Calculated properties

Sc3Sb2P (Fddd) by DFT-r2SCAN → density of states at the Fermi level with spin-orbit coupling 0.15 per eV per atom
MnPb2CsBr8 (P-1) by r2SCAN+U+rVV10 → density of states at the Fermi level with spin-orbit coupling 0.17 per eV per atom
Pd2Ni2Ti2HfAs4 (Pm) by DFT-r2SCAN → density of states at the Fermi level with spin-orbit coupling 0.13 per eV per atom
CuAu4ZnAl2 (R-3m) by DFT-r2SCAN → density of states at the Fermi level with spin-orbit coupling 0.22 per eV per atom
Al2PdHf (P4/mmm) by DFT-r2SCAN → density of states at the Fermi level with spin-orbit coupling 0.27 per eV per atom
IrCoCrMo (Pmmm) by DFT-r2SCAN → density of states at the Fermi level with spin-orbit coupling 0.81 per eV per atom
PtNi6 (C2/m) by DFT-r2SCAN → density of states at the Fermi level with spin-orbit coupling 1.24 per eV per atom, cohesive energy Ec including the spin-orbit interaction 4.67 eV per atom
W4UC4 (P4/m) by DFT-r2SCAN → density of states at the Fermi level with spin-orbit coupling 0.52 per eV per atom
Fe3AuN (Pm-3m) by DFT-r2SCAN → density of states at the Fermi level with spin-orbit coupling 0.49 per eV per atom
BiZnP14 (Pnma) by DFT-r2SCAN → density of states at the Fermi level with spin-orbit coupling 0.20 per eV per atom
MnCr2GeTe6 (R3) by r2SCAN+rVV10 → density of states at the Fermi level with spin-orbit coupling 0.29 per eV per atom
SrIrSb2 (Cmcm) by r2SCAN+rVV10 → density of states at the Fermi level with spin-orbit coupling 0.40 per eV per atom
Zn3W2V4C3 (C2/c) by DFT-r2SCAN → density of states at the Fermi level with spin-orbit coupling 0.41 per eV per atom, cohesive energy Ec including the spin-orbit interaction 5.35 eV per atom
AlAu2AgSr (I-4m2) by DFT-r2SCAN → density of states at the Fermi level with spin-orbit coupling 0.33 per eV per atom
Bi3Er5 (Pnma) by r2SCAN+rVV10 → density of states at the Fermi level with spin-orbit coupling 0.65 per eV per atom
Mg6ZrSn (Amm2) by DFT-r2SCAN → density of states at the Fermi level with spin-orbit coupling 0.42 per eV per atom